First-principles data

Calculations on Ag1 Hf1 Rb1 Te3 (P2₁/m, #11) with HSE06@PBE yield a calculated band-gap energy of 0.86 eV.